According to PBEsol, YZrSb2 (space group R-3m, #166) has a volume of the conventional unit cell (hexagonal axes) of 313.1 Å³ and a number of formula units Z of 3. At the r2SCAN level, ZrRh2IrB (space group P4/mmm, #123) shows a volume of the conventional unit cell (5 atoms) of 70.10 Å³ and a volume per atom of 14.02 Å³. According to HSE06+D3, RbYSeS (space group R3m) has a volume of the conventional unit cell (hexagonal axes) of 329.2 Å³ and a number of formula units Z of 3. According to r2SCAN, SnSbTe (space group P-3m1, #164) has a volume of the conventional unit cell (Z = 2) of 202.8 Å³. At the r2SCAN+rVV10 level, KCl3 (space group P-3c1) shows a volume of the conventional unit cell of 626.9 Å³ and a number of formula units Z of 6. At the PBE level, PbHfO3 (space group R3c, #161) shows a volume of the conventional unit cell (hexagonal axes) of 437.1 Å³ and a number of atoms in the cell of 30. At the r2SCAN level, ScZrCoZn (space group F-43m, #216) shows a volume of the conventional unit cell (16 atoms) of 277.4 Å³ and a volume per atom of 17.34 Å³. According to PBE, W2MoO9 (space group Cmmm, #65) has a volume of the conventional unit cell (Z = 2) of 336.6 Å³ and a volume per atom of 14.02 Å³. At the r2SCAN level, KBa2Cd3Pb3 (space group P63/mcm, #193) shows a volume of the conventional unit cell (18 atoms) of 632.7 Å³. At the HSEsol level, RbScCl3 (space group Pnma, #62) shows a volume of the conventional unit cell (Z = 4) of 529.6 Å³. At the HSE06+D3 level, BaEr2ZnO5 (space group Pnma, #62) shows a volume of the conventional unit cell of 470.5 Å³, a number of formula units Z of 4 and a volume per atom of 13.07 Å³. At the r2SCAN+rVV10 level, GaAsO3 (space group C2/c, #15) shows a volume of the conventional unit cell of 499.2 Å³ and a number of formula units Z of 8. According to r2SCAN+rVV10, PbY2Te4 (space group R-3m, #166) has a volume of the conventional unit cell (hexagonal axes, Z = 3) of 727.9 Å³ and a volume per atom of 34.66 Å³. According to r2SCAN, Y5SeS4 (space group C2/m) has a volume of the conventional unit cell of 433.0 Å³ and a number of formula units Z of 2. At the GAM level, Ga2AlAs2Sb (space group P3m1) shows a volume of the conventional unit cell (Z = 2) of 321.7 Å³ and a volume per atom of 26.81 Å³. According to vdW-DF2, Ta2NbRe4 (space group C2/m, #12) has a volume of the conventional unit cell (14 atoms) of 239.3 Å³ and a volume per atom of 17.09 Å³.